Simulation summary

rhombohedral Ag₄CoIr₃Te₈ (R-3m, no. 166) by GGA-PBEsol => unit cell volume (hexagonal axes) 1265 Å³, number of atoms in the cell 48, volume per atom 26.35 Å³
tetragonal HfInPd₂ (P4/mmm, no. 123) by r2SCAN+SOC => cell volume V 72.28 Å³, number of atoms in the cell 4
orthorhombic GeIrTb (Pnma, no. 62) by r²SCAN => volume of the conventional unit cell (12 atoms) 224.9 Å³
tetragonal AlLiTe₄Zn₂ (I-4, no. 82) by r2SCAN+rVV10 => unit cell volume (16 atoms) 457.8 Å³
cementite (iron carbide) by MACE-MPA-0 (a learned potential that was trained on PBE), at its own relaxed structure and not DFT's => cell volume 152.6 Å³, number of atoms in the cell 16, volume per atom 9.540 Å³
tetragonal CaLaTe₂ (P4/mmm, no. 123) by r2SCAN+rVV10 => unit cell volume 131.8 Å³, number of atoms in the cell 4
rhombohedral Co₆O₇ (R-3m, no. 166) by r2SCAN+U+rVV10 => volume of the conventional unit cell (hexagonal axes) 367.8 Å³, number of atoms in the cell 39, volume per atom 9.430 Å³
tetragonal NiTe₄Y₅ (I4/m, no. 87) by r²SCAN => unit-cell volume (Z = 2) 569.1 Å³, volume per atom 28.45 Å³
Dy3Co6Sn5 (Immm) by r²SCAN => unit cell volume (28 atoms) 517.4 Å³
AlB2-type holmium diboride by r2SCAN+D4 => unit cell volume 35.31 Å³, number of atoms in the cell 3, volume per atom 11.77 Å³
trigonal Ge₂MgRh₂Y (P-3m1, no. 164) by HSE => unit cell volume 104.0 Å³, number of formula units Z 1
wurtzite InN (P63mc) by MACE-MPA-0+D3(BJ) (machine-learned potential) => cell volume V (Z = 2) 63.24 Å³
B2 RuTa (Pm-3m) by r²SCAN => cell volume (2 atoms) 31.54 Å³, volume per atom 15.77 Å³
monoclinic Al₃C₃Nb₄Y₂ (C2/c, no. 15) by r²SCAN => unit-cell volume 777.6 Å³, number of atoms in the cell 48, volume per atom 16.20 Å³
rhombohedral GaMgO₄Sc (R3m, no. 160) by DFT-LDA => unit cell volume (hexagonal axes) 231.5 Å³, number of formula units Z 3, volume per atom 11.02 Å³
orthorhombic Ca₃MgPt₃ (Cmcm, no. 63) by r²SCAN => conventional cell volume (Z = 4) 628.0 Å³
cubic Ga₂Ni₆Sc₃ (Im-3m, no. 229) by r²SCAN => unit cell volume (44 atoms) 622.6 Å³
rhombohedral BiLaO₆SrZr (R3, no. 146) by HSE => unit cell volume (hexagonal axes) 479.7 Å³, number of atoms in the cell 30, volume per atom 15.99 Å³
hexagonal AlC₂InMn₄ (P-6m2, no. 187) by GGA-PBEsol => unit cell volume (8 atoms) 91.45 Å³
monoclinic ClO₃SmTi (C2/m, no. 12) by r²SCAN => unit-cell volume 373.4 Å³, number of formula units Z 4, volume per atom 15.56 Å³
MnAl2Te4 (I-4) by r2SCAN+rVV10 => unit-cell volume (14 atoms) 440.7 Å³
hexagonal C₂GaOTi₄ (P-6m2, no. 187) by MACE-MPA-0 (machine-learned potential) => volume of the conventional unit cell 94.86 Å³, number of atoms in the cell 8
monoclinic S₁₀SrY₁₁Zn₂ (P2₁/m, no. 11) by r²SCAN => volume of the unit cell 1068 Å³, number of formula units Z 2, volume per atom 22.26 Å³
orthorhombic AlCoNiPt (Pmmm, no. 47) by PET-OMat-S (machine-learned potential) => cell volume V 50.59 Å³, number of formula units Z 1